DFT results

Compound & Space group & Theory & Result \\
\hline
trigonal ordered Mg$_{0.125}$Zn$_{0.875}$O & P3m1 & r²SCAN & orientation-averaged linear CTE (1300 K) 6.3 10⁻⁶/K \\
trigonal zinc(II) sulfide & P3m1 & r²SCAN & orientation-averaged linear CTE (1300 K) 8.6 10⁻⁶/K \\
orthorhombic YCoGe$_2$ & Cmcm & r²SCAN & orientation-averaged linear CTE (100 K) 6.9 10⁻⁶/K; orientation-averaged linear CTE (200 K) 9.7 10⁻⁶/K; orientation-averaged linear CTE (300 K) 10.5 10⁻⁶/K; orientation-averaged linear CTE (400 K) 10.8 10⁻⁶/K; orientation-averaged linear CTE (500 K) 11.0 10⁻⁶/K; orientation-averaged linear CTE (700 K) 11.1 10⁻⁶/K \\
orthorhombic NbNiGe & Pnma & r²SCAN & orientation-averaged linear CTE (100 K) 5.1 10⁻⁶/K; orientation-averaged linear CTE (200 K) 7.9 10⁻⁶/K; orientation-averaged linear CTE (300 K) 8.7 10⁻⁶/K; orientation-averaged linear CTE (400 K) 9.0 10⁻⁶/K; orientation-averaged linear CTE (500 K) 9.2 10⁻⁶/K; orientation-averaged linear CTE (700 K) 9.4 10⁻⁶/K \\
LiNbO3-type zinc tin trioxide & - & r²SCAN & orientation-averaged linear CTE (100 K) 3.2 10⁻⁶/K; orientation-averaged linear CTE (200 K) 5.8 10⁻⁶/K; orientation-averaged linear CTE (300 K) 7.3 10⁻⁶/K; orientation-averaged linear CTE (400 K) 8.1 10⁻⁶/K; orientation-averaged linear CTE (500 K) 8.5 10⁻⁶/K; orientation-averaged linear CTE (700 K) 8.9 10⁻⁶/K \\
tetragonal BaRh$_2$B$_2$ & I4/mmm & r²SCAN & orientation-averaged linear CTE (100 K) 5.7 10⁻⁶/K; orientation-averaged linear CTE (200 K) 7.8 10⁻⁶/K; orientation-averaged linear CTE (300 K) 8.8 10⁻⁶/K; orientation-averaged linear CTE (400 K) 9.3 10⁻⁶/K; orientation-averaged linear CTE (500 K) 9.5 10⁻⁶/K; orientation-averaged linear CTE (700 K) 9.8 10⁻⁶/K \\
M'-type yttrium orthotantalate & - & r²SCAN & orientation-averaged linear CTE (1000 K) 9.9 10⁻⁶/K \\
CrB-type YSi & Cmcm & r²SCAN & orientation-averaged linear CTE (100 K) 5.2 10⁻⁶/K; orientation-averaged linear CTE (200 K) 8.5 10⁻⁶/K; orientation-averaged linear CTE (300 K) 9.5 10⁻⁶/K; orientation-averaged linear CTE (400 K) 9.9 10⁻⁶/K; orientation-averaged linear CTE (500 K) 10.2 10⁻⁶/K; orientation-averaged linear CTE (700 K) 10.4 10⁻⁶/K \\
hexagonal LaPt$_2$B & P6$_2$22 & r²SCAN & orientation-averaged linear CTE (1000 K) 10.0 10⁻⁶/K; orientation-averaged linear CTE (1300 K) 10.0 10⁻⁶/K \\
B27-titanium monoboride & - & r²SCAN & orientation-averaged linear CTE (1000 K) 8.3 10⁻⁶/K; orientation-averaged linear CTE (1300 K) 8.5 10⁻⁶/K \\
β1-Cu$_3$Al & Fm-3m & r²SCAN & orientation-averaged linear CTE (1000 K) 17.2 10⁻⁶/K \\